First-principles data

| Formula | Symmetry | Case | Functional | Remark | Result |
|---|---|---|---|---|---|
| monoclinic zirconium dioxide | - | pair made of a substitutional Al impurity at the Zr site and a substitutional Cl impurity at the O site | PBE0 | the host may rearrange around Al_Zr–Cl_O(+4) | transition level above valence band (+4/0) 1.09 eV |
| RbYO2 | R-3m | Mg on Y's site | DFT-HSE06 | further charges may be stable | transition level above valence band (+1/-1) 0.98 eV; transition level below conduction band (+1/-1) 4.18 eV |
| Rb4Th2(P2Se6)3 | P-1, No. 2 | vacant Rb site, site 2i at 0.3 0.83 0.65 | r2SCAN+rVV10 with HSE06 band edges | further charges may be stable | transition level above valence band (0/-1) 0.61 eV; transition level below conduction band (0/-1) 1.73 eV |
| AgNb(PO4)2 | C2/m, No. 12 | substitutional W impurity at the Nb site | DD-RSH-CAM | - | transition level above valence band (+1/0) 2.22 eV; transition level below conduction band (+1/0) 2.75 eV; transition level above valence band (0/-1) 3.67 eV; transition level below conduction band (0/-1) 1.30 eV |
| InGeSe | R-3m | Br on Se's site | r2SCAN+rVV10 with HSE06 band edges | - | transition level above valence band (+1/0) 0.74 eV; transition level below conduction band (+1/0) 0.01 eV |
| Sr4SbAsO | I4mm, No. 107 | substitutional Te impurity at the Sb site | DD-RSH-CAM | - | transition level above valence band (+1/0) 1.94 eV; transition level below conduction band (+1/0) 0.01 eV |
| MoSeS (molybdenum sulfide selenide) | P-3m1, No. 164 | vacant Se site | DFT-HSE06 | - | transition level above valence band (0/-1) 0.73 eV; transition level below conduction band (0/-1) 0.57 eV |
| NaW2O5(AsO4) | P212121, No. 19 | vacant O site, site 4a at 0.1 0.75 0.2 | DD-RSH-CAM | further charges may be stable | transition level above valence band (+2/0) 3.73 eV; transition level below conduction band (+2/0) 0.96 eV |
| In40O60 glass | - | Ni at an interstitial site, mean over sites | DFT-r2SCAN | the same calculation in HSE06 failed its lab check; a learned potential made the glass; only 2 of 6 sites gave a value | transition level above valence band (+2/+1) 1.59 eV |
| KAgO | I4/mmm, No. 139 | substitutional N impurity at the O site | DFT-HSE06 | - | transition level above valence band (0/-1) 2.51 eV; transition level below conduction band (0/-1) 0.43 eV |
| wurtzite aluminum nitride | P63mc, No. 186 | pair made of a substitutional Be impurity at the Al site and a substitutional Be impurity at the Al site | DFT-HSE06 | - | transition level above valence band (-1/-2) 1.89 eV; transition level below conduction band (-1/-2) 3.70 eV |
| HfP2S6 | Fdd2, No. 43 | substitutional Cl impurity at the S site, site 16b at 0.01 0.27 0.33 | DFT-HSE06 | - | transition level above valence band (+1/-1) 1.51 eV; transition level below conduction band (+1/-1) 1.73 eV |
| PbSnTe2 | R3m, No. 160 | substitutional Sb impurity at the Sn site | r2SCAN+rVV10 with HSE06 band edges | further charges may be stable | transition level above valence band (+1/-1) 0.32 eV; transition level below conduction band (+1/-1) 0.21 eV |
| SrTiN2 | P4/nmm, No. 129 | Ti self-interstitial | DFT-HSE06 | further charges may be stable | transition level above valence band (+1/0) 1.96 eV; transition level below conduction band (+1/0) 0.00 eV |
| 4H-SiC | P63mc | vanadium (V, which isn't a vacancy) on Si's site next to a vacancy of Si | DFT-HSE06 | V_Si–v_Si(-4) may not be converged; V_Si–v_Si can rearrange into a lower defect | transition level above valence band (-3/-4) 3.01 eV; transition level below conduction band (-3/-4) 0.13 eV |
| Si33.33O66.67 glass | - | antisite Si on the O site, mean over sites | DFT-HSE06 | this method failed its lab check; a learned potential made the glass; HSE06 spreads holes too much in silica | transition level above valence band (+2/+1) 2.76 eV; transition level below conduction band (+2/+1) 4.73 eV; transition level above valence band (+1/0) 3.61 eV; transition level below conduction band (+1/0) 3.88 eV; transition level above valence band (0/-1) 6.04 eV; transition level below conduction band (0/-1) 1.46 eV |
| HfO2 (hafnia) | Pca21, No. 29 | substitutional Mo impurity at the Hf site | DFT-HSE06 | - | transition level above valence band (-1/-2) 5.30 eV; transition level below conduction band (-1/-2) 0.78 eV; transition level above valence band (-2/-3) 5.42 eV; transition level below conduction band (-2/-3) 0.66 eV; transition level above valence band (-3/-4) 5.46 eV; transition level below conduction band (-3/-4) 0.62 eV |
| ordered Hf0.5Zr0.5O2 | Pc, No. 7 | pair made of a substitutional Mg impurity at the Hf site and a vacant O site, an ordered alloy | DFT-HSE06 | - | transition level above valence band (0/-1) 4.43 eV; transition level below conduction band (0/-1) 1.15 eV; transition level above valence band (-1/-2) 4.53 eV; transition level below conduction band (-1/-2) 1.05 eV; transition level above valence band (-2/-4) 5.46 eV; transition level below conduction band (-2/-4) 0.12 eV |
| ordered AgAlSe1.5S0.5 | C2, No. 5 | substitutional Co impurity at the Al site | DD-RSH-CAM | - | transition level above valence band (0/-1) 0.40 eV; transition level below conduction band (0/-1) 2.72 eV |
| corundum-type gallium(III) oxide | - | substitutional S impurity at the O site | DFT-HSE06 | further charges may be stable | transition level above valence band (+2/0) 1.83 eV; transition level below conduction band (+2/0) 2.79 eV |
| alpha-aluminum oxide | R-3c, No. 167 | pair made of a substitutional C impurity at the Al site and a substitutional Ti impurity at the Al site | DFT-r2SCAN | C_Al–Ti_Al(0) has rearranged away from the named sites | transition level above valence band (+2/0) 3.19 eV |
| BiCdS2Br | C2/m, No. 12 | substitutional N impurity at the S site, site 4i at 0.08 0 0.76 | r2SCAN with HSE06 band edges | further charges may be stable | transition level above valence band (0/-1) 0.33 eV; transition level below conduction band (0/-1) 2.25 eV |
| ordered GeTe0.5Se0.5 | R3m, No. 160 | substitutional F impurity at the Te site | r2SCAN+rVV10 with HSE06 band edges | - | transition level above valence band (0/-1) 0.01 eV; transition level below conduction band (0/-1) 0.44 eV |
| KNa2BO3 | Pmmn | Be on B's site | r2SCAN with HSE06 band edges | further charges may be stable | transition level above valence band (0/-1) 2.38 eV; transition level below conduction band (0/-1) 2.30 eV |